DFT results

compound & symmetry & functional & result \\
\hline
Ir4Cu5Al3 & P3m1 & DFT-HSE06 & volume of the unit cell 159.0 Å³; number of atoms in the cell 12 \\
tetragonal Ti2Fe4SnC & No. 123 & DFT-PBEsol & volume of the unit cell 91.52 Å³; number of formula units Z 1 \\
triclinic Cs8LiZn10AsS16 & No. 1 & DFT-r2SCAN & volume of the unit cell (36 atoms) 948.2 Å³ \\
tetragonal W7Ta & No. 115 & DFT-PBEsol & volume of the unit cell 129.2 Å³; number of atoms in the cell 8 \\
orthorhombic InTa2S4 & No. 25 & DFT-r2SCAN & volume of the unit cell (7 atoms) 154.4 Å³ \\
NaTaPd6 & P4/mmm & DFT-r2SCAN & volume of the unit cell 248.6 Å³; number of formula units Z 2; volume per atom 15.54 Å³ \\
CdZn2Se3 & Imm2 & Stillinger-Weber (force field) & volume of the unit cell (Z = 2) 291.8 Å³ \\
La2PdPtIn2N2 & P21/m & DFT-PBEsol & volume of the unit cell (16 atoms) 306.0 Å³; volume per atom 19.12 Å³ \\
cubic CaLaCo2O6 & No. 225 & DFT-PBEsol & volume of the unit cell (40 atoms) 419.3 Å³ \\
tetragonal Ta2MnRh9 & No. 123 & DFT-r2SCAN & volume of the unit cell 170.8 Å³; number of formula units Z 1; volume per atom 14.23 Å³ \\
rhombohedral Ba3Se & No. 166 & DFT-PBEsol & volume of the unit cell (hexagonal axes, Z = 3) 599.3 Å³ \\
orthorhombic TaTi3Si2Ge2 & No. 47 & DFT-PBE & volume of the unit cell 126.1 Å³; number of atoms in the cell 8 \\